DFT results

compound	space group	theory	net magnetic moment μ [μ_B/atom]
tetragonal UNa3N3	I4/mcm	r2SCAN	0.0
trigonal Mn2SiMoC4	P3m1	r2SCAN	0.8